PET-MAD-S 1.6 (machine-learned potential) run on trigonal Nb2TiC3 in P-3m1 finished: volume of the unit cell (6 atoms) = 65.57 Å³
r²SCAN run on cubic Ti2MoAu in Fm-3m finished: volume of the unit cell = 255.9 Å³, number of formula units Z = 4
r²SCAN run on Gd3Lu2Pt2Pb in I-42m finished: volume of the unit cell = 827.5 Å³, number of formula units Z = 4
WC run on body-centered cubic Ta finished: volume of the unit cell (2 atoms) = 35.56 Å³, volume per atom = 17.78 Å³
PET-OMat-S (machine-learned potential) run on tetragonal PdSe in P42/m finished: volume of the unit cell (16 atoms) = 327.9 Å³
PBE run on monoclinic MgZn3O4 in Pm finished: volume of the unit cell = 197.5 Å³, number of formula units Z = 2
PBE0 run on tetragonal LaOBr in P4/nmm finished: volume of the unit cell = 139.6 Å³, number of atoms in the cell = 6
HSE06 run on rhombohedral ordered CaPtSi0.75Ge0.25 in R3 finished: volume of the unit cell (hexagonal axes) = 779.4 Å³, number of atoms in the cell = 36, volume per atom = 21.65 Å³
rev-vdW-DF2 run on Ge2SSe3 in Cm finished: volume of the unit cell = 345.3 Å³, number of formula units Z = 2, volume per atom = 28.77 Å³
AM05 run on tetragonal Sc2Ag in I4/mmm finished: volume of the unit cell = 127.0 Å³, number of atoms in the cell = 6
MACE-MPA-0 (machine-learned potential) run on cubic ZrPdSn in F-43m finished: volume of the unit cell = 261.1 Å³, number of atoms in the cell = 12
r2SCAN+D3(BJ)-ATM run on trigonal In2CF2 in P-3m1 finished: volume of the unit cell = 65.01 Å³, number of formula units Z = 1
rSCAN run on cubic ZrIr2Zn in Fm-3m finished: volume of the unit cell = 249.5 Å³, number of atoms in the cell = 16
r²SCAN run on orthorhombic MoB4 in Immm finished: volume of the unit cell = 85.09 Å³, number of formula units Z = 2
PET-OMAD-S+D3(BJ) (machine-learned potential) run on hexagonal ordered Mo0.5W0.5S2 in P-6m2 finished: volume of the unit cell = 98.40 Å³, number of atoms in the cell = 6, volume per atom = 16.40 Å³
rSCAN run on trigonal In6PAs4Sb in P3m1 finished: volume of the unit cell = 347.3 Å³, number of formula units Z = 1
SevenNet-l3i5 (machine-learned potential) run on trigonal CsNaMg2Sb2 in P-3m1 finished: volume of the unit cell = 195.9 Å³, number of formula units Z = 1, volume per atom = 32.64 Å³
r²SCAN run on hexagonal CaCuZn4 in P-6m2 finished: volume of the unit cell (6 atoms) = 99.30 Å³, volume per atom = 16.55 Å³
r²SCAN run on cubic TiMn in Pm-3m finished: volume of the unit cell = 27.78 Å³, number of formula units Z = 1
BEEF-vdW run on Au2HgSiSSe3 in Cm finished: volume of the unit cell = 440.1 Å³, number of atoms in the cell = 16
rVV10 run on chrysene (C18H12) finished: volume of the unit cell (Z = 4) = 1108 Å³, volume per atom = 9.236 Å³
optPBE-vdW run on orthorhombic Ca3Y in Cmmm finished: volume of the unit cell = 305.0 Å³, number of atoms in the cell = 8, volume per atom = 38.13 Å³
LAK run on Cd3S2Se in I-4m2 finished: volume of the unit cell = 333.4 Å³, number of formula units Z = 2, volume per atom = 27.79 Å³
LDA run on tetragonal Cd4SnSb in P4/mmm finished: volume of the unit cell = 152.1 Å³, number of formula units Z = 1
r²SCAN run on V6WMo in P4/mmm finished: volume of the unit cell = 111.5 Å³, number of atoms in the cell = 8
PBE+D3(BJ) run on trigonal Ta3VSe8 in P3m1 finished: volume of the unit cell (12 atoms) = 246.0 Å³
LDA run on trigonal U2PN2 in P-3m1 finished: volume of the unit cell (5 atoms) = 76.31 Å³
PBEsol run on tetragonal Ni2Mo2AgCu3 in P4mm finished: volume of the unit cell (Z = 1) = 101.9 Å³
vdW-DF3-opt2 run on rhombohedral Ti2PdTe3Se3 in R3 finished: volume of the unit cell (hexagonal axes) = 657.0 Å³, number of atoms in the cell = 27, volume per atom = 24.33 Å³
PBEsol run on Cu9ZnGa2 in P4/mmm finished: volume of the unit cell = 144.5 Å³, number of formula units Z = 1
r²SCAN run on Al2TeSe2 in Cc finished: volume of the unit cell = 551.0 Å³, number of formula units Z = 4
PBEsol run on orthorhombic Pb4SnS3Se2 in Imm2 finished: volume of the unit cell (20 atoms) = 527.6 Å³